Calculated properties

## PdCd [P4/mmm]
DFT-PBEsol results
300 K nanowire resistivity for a square cross section 8 nm on a side: 13.1 micro-ohm cm

## Sr2AgGaI [R3m]
DFT-PBEsol results
300 K nanowire resistivity for a square cross section 8 nm on a side: 45.1 micro-ohm cm